DFT results

r2SCAN+U gives rhombohedral RaPuCl6 (R-3) a calculated bandgap energy of 1.7 eV. DFT-r2SCAN predicts that hexagonal SmZn5 (P6/mmm) has a phonon energy ħω below which 50% of the resistivity ρ(77 K) arises of 10 meV. DFT-r2SCAN predicts that Y4Co3Ga16 (P4/mmm) has a bulk modulus K of 97 GPa. r2SCAN+rVV10 shifted to the HSE06 gap predicts that C15H19NO4 (P-1) has a long-wavelength refractive index of 1.72, a high-frequency dielectric constant ε_∞ of 2.95, a 589 nm refractive index of 1.75, a static electronic birefringence of 0.251, a birefringence at 589 nm of 0.289 and an Abbe number of 27. DFT-HSE06 gives a complex of an yttrium dopant on a calcium site and the hydrogen interstitial in cubic CaF2 (remark: the host may rearrange around Y_Ca–H_i(-1)) a pair binding energy (positive if bound) for (Y_{Ca}-H_{i})^- formed from Y_{Ca}^0 + H_{i}^- of 0.62 eV. r2SCAN+rVV10 predicts that orthorhombic Sb(SO4)F3 (P212121) has an unsigned quadrupole coupling constant (QCC) of S of 7.28 MHz and a highest S NQR frequency of 3.70 MHz. DFT-r2SCAN predicts that cubic K2CaMgH6 (Fm-3m) has an E_hull of 32 meV per atom, a cohesive energy (E_coh) of 2.37 eV atom⁻¹ and a density of 1.65 g/cm^3. PBE0 gives a complex of a phosphorus dopant on a silicon site and a phosphorus dopant on a silicon site in β-Si3N4 (remark: P_Si–P_Si(-6) may not be converged; some electrons of P_Si–P_Si(-6) may be the host's own; some electrons of P_Si(-3) may be the host's own) a pair binding energy (positive if bound) for (P_{Si}-P_{Si})^6- formed from P_{Si}^3- + P_{Si}^3- of -1.70 eV.